Simulation summary

a-SiO$_{2}$/largely crystalline HfO$_{2}$ with a dipole layer of mixed oxide, 75% Be plus 25% Ge / r2SCAN (remark: a learned potential made the glass) / change in threshold voltage 0.095 V / change in thickness on adding the layer 1.494 Å / energy per cation with respect to the bulk crystalline oxide 0.516 eV
a-SiO$_{2}$/largely crystalline HfO$_{2}$ with a dipole layer of mixed oxide, 50% B plus 50% Ra / r2SCAN (remark: a learned potential made the glass) / change in threshold voltage -0.933 V / change in thickness on adding the layer 2.910 Å / energy per cation with respect to the bulk crystalline oxide -1.029 eV
amorphous SiO2/largely crystalline HfO2 with an oxide layer of 75% Yb and 25% Ta / r2SCAN (remark: a learned potential made the glass) / change in threshold voltage 0.003 V / change in thickness on adding the layer 2.681 Å / energy per cation with respect to the bulk crystalline oxide 0.156 eV